DFT-HSE06 predicts that stannite CZSiS (I-42m, no. 121) (remark: doubtful: the cell isn't fully relaxed) has a unit cell volume of 292.2 Å³ and a number of atoms in the cell of 16.

MACE-MPA-0 (machine-learned potential) predicts that Ag4IrPtNi2Al8 (Fmm2) has a unit-cell volume (Z = 4) of 970.4 Å³ and a volume per atom of 15.16 Å³.

r2SCAN+D3(BJ) predicts that Bi₂Te₃ (dibismuth tritelluride) (C2/m, no. 12) has a conventional cell volume (Z = 2) of 350.0 Å³.

DFT-r2SCAN gives La₂Pd₂In (P4/mbm, no. 127) a conventional cell volume (10 atoms) of 248.7 Å³ and a volume per atom of 24.87 Å³.

PET-MAD-S 1.6 (machine-learned potential) gives In₃AsSeS (C2, no. 5) a unit cell volume of 281.6 Å³ and a number of formula units Z of 2.

SCAN predicts that delafossite copper scandium oxide (R-3m, no. 166) has a unit cell volume (hexagonal axes) of 152.9 Å³ and a number of atoms in the cell of 12.

PET-OMAD-S (machine-learned potential) gives Si₂CGe (Cm, no. 8) a conventional cell volume (Z = 4) of 236.9 Å³.

MACE-MPA-0 (machine-learned potential) gives KRbPdO2 (C2/m) a cell volume V of 363.8 Å³ and a number of atoms in the cell of 20.